Simulation summary

Crystal	Space group	Theory	E_rel (reference: P1 ordering, 50% unlike pairs) [meV per atom]
MgGa2Se3Te	C2	DFT-HSE06	8.444